Computed values

At the r2SCAN meta-GGA level, Y2Zn2Te (P-6m2) (remark: metallic, and in good metals electrons carry most of the heat) shows a Wiedemann–Franz estimate of κe at T = 300 K of 11 W m⁻¹ K⁻¹, a Pugh's ductility index (B/G) of 1.83, a P-wave velocity VP of 4.45 km/s, a shear wave velocity of 2.50 km/s, a Debye-averaged speed of sound of 2.79 km/s, a TD of 286 K and a minimum lattice thermal conductivity of 0.63 W m⁻¹ K⁻¹.
According to r2SCAN meta-GGA, Y3Mg2Al (P-3m1) (remark: metallic, and in good metals electrons carry most of the heat) has a Wiedemann–Franz estimate of κe at T = 300 K of 18 W m⁻¹ K⁻¹, a Pugh's ductility index (B/G) of 1.51, a P-wave velocity VP of 5.16 km/s, a shear wave velocity of 3.06 km/s, a Debye-averaged speed of sound of 3.39 km/s, a TD of 341 K and a minimum lattice thermal conductivity of 0.72 W m⁻¹ K⁻¹.